We ran r2SCAN on calcium ruthenium oxide (Ca3RuO6) (#14) and found that its magnetic moment is 0.2 μB per atom. We ran r²SCAN+U on SrMo3O6(PO4)2 (P21/m) and found that its magnetic moment is 0.0 μB per atom. When copper beryllium aluminum selenide (CuBe2AlSe4) (#82) is calculated with r2SCAN, the magnetic moment is 0.0 μB per atom. When lithium scandium bromide (LiSc2Br6) (#15) is calculated with r²SCAN+rVV10, the magnetic moment is 0.0 μB per atom. We ran PBEsol on magnesium cerium iron oxide (MgCe2FeO6) (#12) (at 6 gigapascals) (remark: doubtful) and found that its magnetic moment is 0.0 μB per atom. We ran r2SCAN on SrLa (P4/nmm) and found that its magnetic moment is 0.0 μB per atom. We ran r2SCAN on Be2SiON2 (#186) and found that its magnetic moment is 0.0 μB per atom. When Li2Ta4O11 (R-3c) is calculated with r2SCAN, the magnetic moment is 0.0 μB per atom.